RPBE predicts that Co2Ni2Si3V (Pm, No. 6) has a unit-cell volume (Z = 1) of 96.04 Å³. r2SCAN+rVV10 gives F2Mg3N2Zn (Imm2, No. 44) a cell volume of 172.2 Å³ and a number of formula units Z of 2. HISS predicts that BiHfZn (P4/nmm, No. 129) has a cell volume V (6 atoms) of 133.4 Å³. PBEsol predicts that MnPt4Zn3 (Pmmm, No. 47) has a cell volume of 112.4 Å³ and a number of atoms in the cell of 8. r2SCAN gives Ca2PtZn (Amm2, No. 38) a cell volume (Z = 2) of 194.8 Å³. SevenNet-0 (machine-learned potential) predicts that STaTe (F-43m, No. 216) has a cell volume V of 1191 Å³ and a number of atoms in the cell of 48. PBEsol gives LuCuGe (P63mc) a unit cell volume of 103.2 Å³, a number of atoms in the cell of 6 and a volume per atom of 17.21 Å³. r2SCAN predicts that CdPbTi6 (Amm2, No. 38) has a conventional cell volume (Z = 2) of 297.0 Å³. CAM-B3LYP predicts that GeMg4Se8Si (F-43m, No. 216) has a conventional cell volume of 1257 Å³, a number of formula units Z of 4 and a volume per atom of 22.45 Å³. rev-vdW-DF2 gives r-boron monosulfide a unit-cell volume (hexagonal axes) of 163.2 Å³ and a number of formula units Z of 6. PBEsol gives Cs3Pd2RbSe4 (Cm, No. 8) a volume of the unit cell of 611.5 Å³ and a number of formula units Z of 2. PBE+D3(BJ) gives FeNbSe4 (Cm, No. 8) a volume of the conventional unit cell (Z = 2) of 235.4 Å³ and a volume per atom of 19.62 Å³. PBE gives NaMnTiI7 (R3) a conventional cell volume (hexagonal axes, 30 atoms) of 1681 Å³ and a volume per atom of 56.03 Å³. r2SCAN gives AlGa2InO6 (P2/m, No. 10) a volume of the unit cell of 885.6 Å³ and a number of formula units Z of 8. PBEsol gives GaInTe3 (P2_1/c, No. 14) a unit cell volume (20 atoms) of 658.0 Å³. r2SCAN gives Ca5In4Pd (P4/mmm, No. 123) a volume of the conventional unit cell (Z = 1) of 268.0 Å³. PBEsol predicts that SnPb2C3 (Imm2) has a cell volume of 209.7 Å³ and a number of formula units Z of 2. HSE06 predicts that BaSnZn (C2/m, No. 12) has a unit-cell volume (12 atoms) of 351.8 Å³. PBEsol predicts that Cd5HgSTe5 (P1, No. 1) has a cell volume of 392.3 Å³ and a number of formula units Z of 1. PBEsol gives CSbTi6 (R-3, No. 148) a unit cell volume (hexagonal axes) of 379.5 Å³ and a number of atoms in the cell of 24. OFR2 predicts that Pt2Ru (I4/mmm, No. 139) has a unit cell volume (6 atoms) of 87.22 Å³ and a volume per atom of 14.54 Å³. HSE06 gives La3Ga5HfO14 (P321) a unit cell volume (Z = 1) of 307.7 Å³ and a volume per atom of 13.38 Å³. r2SCAN+rVV10 predicts that Cu3PaTe4 (P-43m, No. 215) has a unit cell volume (8 atoms) of 224.8 Å³. revPBE predicts that cubic perovskite BTO has a conventional cell volume (Z = 1) of 66.20 Å³ and a volume per atom of 13.24 Å³.